DyNi₄B (P6/mmm, #191) was studied in r2SCAN, where its absorption of a small sphere in water (400 to 700 nm) equals 16 μm²/μm³ and its absorption of a small sphere in water (700 to 1350 nm) equals 4.4 μm²/μm³. Within r2SCAN, Sr₅Pd₂Ga (I4/mcm, #140) is found to have an absorption of a small sphere in water (400 to 700 nm) of 33 μm²/μm³ and an absorption of a small sphere in water (700 to 1350 nm) of 7.1 μm²/μm³. Within r2SCAN, Zr3Ga5 (Cmcm) is found to have an absorption of a small sphere in water (400 to 700 nm) of 11 μm²/μm³ and an absorption of a small sphere in water (700 to 1350 nm) of 4.9 μm²/μm³. Within r2SCAN, Sr2Au6Ga3 (R-3c) is found to have an absorption of a small sphere in water (400 to 700 nm) of 21 μm²/μm³ and an absorption of a small sphere in water (700 to 1350 nm) of 4.5 μm²/μm³. Within r2SCAN, RhPt₃ (Cmmm, #65) is found to have an absorption of a small sphere in water (400 to 700 nm) of 9.5 μm²/μm³ and an absorption of a small sphere in water (700 to 1350 nm) of 1.8 μm²/μm³. Within r2SCAN, Y₂Pt₃Si₅ (Ibam, #72) is found to have an absorption of a small sphere in water (400 to 700 nm) of 13 μm²/μm³ and an absorption of a small sphere in water (700 to 1350 nm) of 5.6 μm²/μm³. Within r2SCAN, Ba₂AuGa₂ (C2/c, #15) is found to have an absorption of a small sphere in water (400 to 700 nm) of 18 μm²/μm³ and an absorption of a small sphere in water (700 to 1350 nm) of 5.7 μm²/μm³. SrMg₂ZnSn (I4mm, #107) was studied in r2SCAN, where its absorption of a small sphere in water (400 to 700 nm) equals 18 μm²/μm³ and its absorption of a small sphere in water (700 to 1350 nm) equals 5.5 μm²/μm³. Within r2SCAN, NbVMn2 (Pmma) is found to have an absorption of a small sphere in water (400 to 700 nm) of 11 μm²/μm³ and an absorption of a small sphere in water (700 to 1350 nm) of 6.1 μm²/μm³. Within r2SCAN, Ca₃CuZn₃ (C2/m, #12) is found to have an absorption of a small sphere in water (400 to 700 nm) of 34 μm²/μm³ and an absorption of a small sphere in water (700 to 1350 nm) of 4.1 μm²/μm³. Within r2SCAN, Mg₂Pd₄AuTe (R3̄m, #166) is found to have an absorption of a small sphere in water (400 to 700 nm) of 20 μm²/μm³ and an absorption of a small sphere in water (700 to 1350 nm) of 7.1 μm²/μm³. Zr₁₀MoBi₅ (I422, #97) was studied in r2SCAN, where its absorption of a small sphere in water (400 to 700 nm) equals 15 μm²/μm³ and its absorption of a small sphere in water (700 to 1350 nm) equals 5.4 μm²/μm³. Within r2SCAN, Ba₅Ga₅Pb (P6̄m2, #187) is found to have an absorption of a small sphere in water (400 to 700 nm) of 14 μm²/μm³ and an absorption of a small sphere in water (700 to 1350 nm) of 4.5 μm²/μm³. Within r2SCAN, Sc₆Ga₂C (Fm3̄m, #225) is found to have an absorption of a small sphere in water (400 to 700 nm) of 16 μm²/μm³ and an absorption of a small sphere in water (700 to 1350 nm) of 4.8 μm²/μm³. Within r2SCAN, ScHf₂Ir₃ (P4/mmm, #123) is found to have an absorption of a small sphere in water (400 to 700 nm) of 15 μm²/μm³ and an absorption of a small sphere in water (700 to 1350 nm) of 5.5 μm²/μm³. Within r2SCAN, Cu₄Au₂Zn (I4/mmm, #139) is found to have an absorption of a small sphere in water (400 to 700 nm) of 25 μm²/μm³ and an absorption of a small sphere in water (700 to 1350 nm) of 2.2 μm²/μm³. Within r2SCAN, Ba₃AgIn₂ (Cmmm, #65) is found to have an absorption of a small sphere in water (400 to 700 nm) of 27 μm²/μm³ and an absorption of a small sphere in water (700 to 1350 nm) of 6.9 μm²/μm³. Pd₂MnAl (P4/mmm, #123) was studied in r2SCAN, where its absorption of a small sphere in water (400 to 700 nm) equals 20 μm²/μm³ and its absorption of a small sphere in water (700 to 1350 nm) equals 5.9 μm²/μm³. Within r2SCAN, Y₂MgRh₃ (P3̄m1, #164) is found to have an absorption of a small sphere in water (400 to 700 nm) of 24 μm²/μm³ and an absorption of a small sphere in water (700 to 1350 nm) of 5.2 μm²/μm³. Within r2SCAN, ScAuAl₂ (P4/mmm, #123) is found to have an absorption of a small sphere in water (400 to 700 nm) of 17 μm²/μm³ and an absorption of a small sphere in water (700 to 1350 nm) of 5.4 μm²/μm³. Within r2SCAN, YSc₄Al₂ (R3̄m, #166) is found to have an absorption of a small sphere in water (400 to 700 nm) of 16 μm²/μm³ and an absorption of a small sphere in water (700 to 1350 nm) of 5.9 μm²/μm³. Sc₄Ru₃Ge (R3̄m, #166) was studied in r2SCAN, where its absorption of a small sphere in water (400 to 700 nm) equals 14 μm²/μm³ and its absorption of a small sphere in water (700 to 1350 nm) equals 5.6 μm²/μm³. Within r2SCAN, Ag2F5 (C2/c) is found to have an absorption of a small sphere in water (400 to 700 nm) of 41 μm²/μm³ and an absorption of a small sphere in water (700 to 1350 nm) of 17 μm²/μm³. Within r2SCAN, Ag3In3Ga8 (Immm) is found to have an absorption of a small sphere in water (400 to 700 nm) of 6.2 μm²/μm³ and an absorption of a small sphere in water (700 to 1350 nm) of 1.7 μm²/μm³. TbB₂ (terbium diboride) (P6/mmm, #191) was studied in r2SCAN, where its absorption of a small sphere in water (400 to 700 nm) equals 16 μm²/μm³ and its absorption of a small sphere in water (700 to 1350 nm) equals 14 μm²/μm³. Mg3Ni4Ge4 (Immm) was studied in r2SCAN, where its absorption of a small sphere in water (400 to 700 nm) equals 17 μm²/μm³ and its absorption of a small sphere in water (700 to 1350 nm) equals 6.3 μm²/μm³. MgAuGa₃ (P2₁/m, #11) was studied in r2SCAN, where its absorption of a small sphere in water (400 to 700 nm) equals 7.0 μm²/μm³ and its absorption of a small sphere in water (700 to 1350 nm) equals 2.3 μm²/μm³. AlTa₃N₄ (Pm3̄m, #221) was studied in r2SCAN, where its absorption of a small sphere in water (400 to 700 nm) equals 17 μm²/μm³ and its absorption of a small sphere in water (700 to 1350 nm) equals 0.79 μm²/μm³. Within r2SCAN, Ca₂Pd₂Si (Fdd2, #43) is found to have an absorption of a small sphere in water (400 to 700 nm) of 26 μm²/μm³ and an absorption of a small sphere in water (700 to 1350 nm) of 5.3 μm²/μm³. HfMn₂Al₅ (I4/mmm, #139) was studied in r2SCAN, where its absorption of a small sphere in water (400 to 700 nm) equals 12 μm²/μm³ and its absorption of a small sphere in water (700 to 1350 nm) equals 4.2 μm²/μm³. Ti₆Si₂B (P6̄2m, #189) was studied in r2SCAN, where its absorption of a small sphere in water (400 to 700 nm) equals 14 μm²/μm³ and its absorption of a small sphere in water (700 to 1350 nm) equals 4.0 μm²/μm³. La4N3F (Cmmm) was studied in r2SCAN, where its absorption of a small sphere in water (400 to 700 nm) equals 14 μm²/μm³ and its absorption of a small sphere in water (700 to 1350 nm) equals 32 μm²/μm³.